Simulation summary

KCrH3 (Pm-3m) | r2SCAN+rVV10 | computed band gap 0.0 eV
CaBeI4 (Pmn2_1) | HSE06 | computed band gap 4.3 eV
Rb2LiAlF6 (Fm-3m) | HSE06 | computed band gap 9.9 eV
Li2SO4·H2O (P2_1) | r2SCAN+rVV10 | computed band gap 6.5 eV